Task: estimate the DFT-r2SCAN result for Gd2ZrO5 (P21/c).
Answer: signed distance to the hull of all other phases (positive above) 37 meV atom⁻¹